DFT results

CuZn(110) on ZrO2(210) (polar orthorhombic hafnia structure)
functional: r2SCAN+rVV10
interfacial distance: 1.81 Å

In(101)/rock salt-structured MgO(110)
functional: r2SCAN+rVV10
interfacial distance: 2.45 Å

Cu(001)/ZrO2-terminated cubic perovskite-structured BaZrO3(001)
functional: r2SCAN+rVV10
interfacial distance: 2.21 Å

Pd(001)/scheelite-structured HfGeO4(112)
functional: r2SCAN+rVV10
interfacial distance: 1.57 Å

V(110)/HfO2(001) (baddeleyite type)
functional: r2SCAN+rVV10
interfacial distance: 1.30 Å

Re(0001)/scheelite-structured CaWO4(001)
functional: r2SCAN+rVV10
interfacial distance: 1.59 Å

Pt(111)/zircon-structured ZrSiO4(100)
functional: r2SCAN+rVV10
interfacial distance: 2.00 Å

Co(0001) on CeO2(111) (fluorite structure)
functional: r2SCAN+rVV10
interfacial distance: 1.46 Å

Co(0001)/SnO2-terminated cubic perovskite-structured BaSnO3(001)
functional: r2SCAN+rVV10
interfacial distance: 1.87 Å

Al(111)/Ti-terminated Mn5Si3-structured Ti5Si3(0001)
functional: r2SCAN+rVV10
interfacial distance: 1.30 Å

Zn(0001)/fluorite-structured PbF2(111)
functional: r2SCAN+rVV10
interfacial distance: 2.54 Å

Ni(001)/zircon-structured HfSiO4(101)
functional: r2SCAN+rVV10
interfacial distance: 1.99 Å

TiN(001)/sinoite-structured Si2N2O(110)
functional: r2SCAN+rVV10
interfacial distance: 2.18 Å

Rh(111) on Ga2O3(0001) (corundum structure)
functional: r2SCAN+rVV10
interfacial distance: 2.01 Å

Pt(111) on V-ended VB2(0001) (aluminium diboride structure)
functional: r2SCAN+rVV10
interfacial distance: 2.14 Å

Pd(001)/rhombohedral perovskite-structured LaAlO3(11−20)
functional: r2SCAN+rVV10
interfacial distance: 1.74 Å